| crystal | symmetry | system | method | remark | result |
|---|---|---|---|---|---|
| SnAg2SiTe4 | Fmm2 | CB electrons | r2SCAN+SOC | The undoped crystal's own electrons and holes change the coefficient by 10 μV/K or more up to 10¹⁸ per cm³ at 600 K and up to 10¹⁹ at 900 K, and the second set's often at heavier doping and lower temperature too. Those values hang on the gap, and on giving electrons and holes the same relaxation time. r2SCAN usually makes a gap too narrow. HSE06 gives these bands a gap of 0.70 eV | Seebeck coefficient at 900 K (doping 1e+18 per cm³) -105 μV/K; Seebeck coefficient at 900 K (doping 1e+19 per cm³) -259 μV/K; Seebeck coefficient at 900 K (doping 1e+20 per cm³) -201 μV/K; Seebeck coefficient at 900 K (doping 1e+21 per cm³) -124 μV/K |
| K2NiF4-type calcium orthogermanate | - | CB electrons | r2SCAN+SOC | - | Seebeck coefficient at 900 K (doping 1e+18 per cm³) -542 μV/K; Seebeck coefficient at 900 K (doping 1e+19 per cm³) -345 μV/K; Seebeck coefficient at 900 K (doping 1e+20 per cm³) -165 μV/K |
| C4H14O6P2Sn | P21/c | holes | HSE06+SOC | The holes are so heavy that they may hop rather than move in bands, which the calculation assumes | Seebeck coefficient at 900 K (doping 1e+18 per cm³) 775 μV/K; Seebeck coefficient at 900 K (doping 1e+19 per cm³) 576 μV/K; Seebeck coefficient at 900 K (doping 1e+20 per cm³) 377 μV/K; Seebeck coefficient at 900 K (doping 1e+21 per cm³) 174 μV/K |
| CsCu2Cl3 | Cmcm | holes | r2SCAN+SOC | The holes are so heavy that they may hop rather than move in bands, which the calculation assumes | Seebeck coefficient at 900 K (doping 1e+18 per cm³) 893 μV/K; Seebeck coefficient at 900 K (doping 1e+19 per cm³) 695 μV/K; Seebeck coefficient at 900 K (doping 1e+20 per cm³) 496 μV/K; Seebeck coefficient at 900 K (doping 1e+21 per cm³) 300 μV/K |
| PdIn6Ga2O8 (palladium indium gallium oxide) | Fm-3m | valence-band holes | r2SCAN+SOC | The undoped crystal's own electrons and holes change the coefficient by 10 μV/K or more up to 10¹⁸ per cm³ at 900 K, and the second set's often at heavier doping and lower temperature too. Those values hang on the gap, and on giving electrons and holes the same relaxation time. r2SCAN usually makes a gap too narrow. HSE06 gives these bands a gap of 1.86 eV; The holes are so heavy that they may hop rather than move in bands, which the calculation assumes | Seebeck coefficient at 900 K (doping 1e+18 per cm³) 679 μV/K; Seebeck coefficient at 900 K (doping 1e+19 per cm³) 691 μV/K; Seebeck coefficient at 900 K (doping 1e+20 per cm³) 495 μV/K; Seebeck coefficient at 900 K (doping 1e+21 per cm³) 294 μV/K |
| Ba2DyBiO6 (barium dysprosium bismuth oxide) | Fm-3m | CB electrons | hybrid DFT (HSE06) | - | Seebeck coefficient at 900 K (doping 1e+18 per cm³) -634 μV/K; Seebeck coefficient at 900 K (doping 1e+19 per cm³) -436 μV/K; Seebeck coefficient at 900 K (doping 1e+20 per cm³) -248 μV/K; Seebeck coefficient at 900 K (doping 1e+21 per cm³) -94 μV/K |
| cinnabar-type HgSe | P3221 | holes | HSE06+SOC | - | Seebeck coefficient at 900 K (doping 1e+18 per cm³) 734 μV/K; Seebeck coefficient at 900 K (doping 1e+19 per cm³) 538 μV/K; Seebeck coefficient at 900 K (doping 1e+20 per cm³) 340 μV/K; Seebeck coefficient at 900 K (doping 1e+21 per cm³) 152 μV/K |
| AgCu2AsS4 | I-42m | holes | HSE06+SOC | - | Seebeck coefficient at 900 K (doping 1e+18 per cm³) 710 μV/K; Seebeck coefficient at 900 K (doping 1e+19 per cm³) 518 μV/K; Seebeck coefficient at 900 K (doping 1e+20 per cm³) 326 μV/K; Seebeck coefficient at 900 K (doping 1e+21 per cm³) 160 μV/K |